Simulation summary

crystal; theory; result
ThN (100)/Mg3NF3 (100) stack; r2SCAN+rVV10; "shortest distance across 2.30 Å; interface dipole 0.70 eV"
tetragonal BaTiO3 (100)/BaAgP (10-10) stack; r2SCAN+rVV10; shortest distance across 2.16 Å
AuSn (0001)/SiO2 (110) (I-42d) stack; r2SCAN+rVV10; shortest distance across 2.08 Å
P4/mcc NbTe4(110) on I4/m CsAgO(110); r2SCAN+rVV10; "shortest distance across 3.38 Å; interface dipole 1.30 eV"
Fd-3m TiW(111) [bcc (111)] on P6322 BaAl2O4(0001); r2SCAN+rVV10; shortest distance across 1.97 Å
TiN (100)/Li2Te (110) stack; r2SCAN+rVV10; "shortest distance across 2.17 Å; interface dipole -0.346 eV"
LaCu2 (10-11)/InGaO3 (11-20) stack; r2SCAN+rVV10; "shortest distance across 1.97 Å; interface dipole -0.897 eV"
CuAl2 (110)/RuP2 (101) stack; r2SCAN+rVV10; "shortest distance across 2.31 Å; interface dipole -0.33 eV"
WO3 (001)/Cu3VS4 (100) stack; r2SCAN+rVV10; shortest distance across 2.02 Å
Fm-3m NdTe(100) on I-42d CuInTe2(110), fit 2; r2SCAN+rVV10; "shortest distance across 2.69 Å; interface dipole -1.22 eV"
In2O3 (100)/GeAsSe (001) stack; r2SCAN+rVV10; shortest distance across 1.80 Å
Pn-3m Cu2O(110) on I4/m XeIF7(112); r2SCAN+rVV10; shortest distance across 1.88 Å
Nb3Pt (110)/ZrS3 (001) stack; r2SCAN+rVV10; "shortest distance across 2.38 Å; interface dipole -0.887 eV"
I4/mmm Pt2Si(112) on P-4m2 InGaSb2(100) [zincblende (110)]; r2SCAN+rVV10; "shortest distance across 2.61 Å; interface dipole 1.26 eV"
CsO (010)/Si (111) stack, fit 4; r2SCAN+rVV10; shortest distance across 1.61 Å
Nb4O5 (201)/SrY2O4 (100) stack; r2SCAN+rVV10; shortest distance across 1.99 Å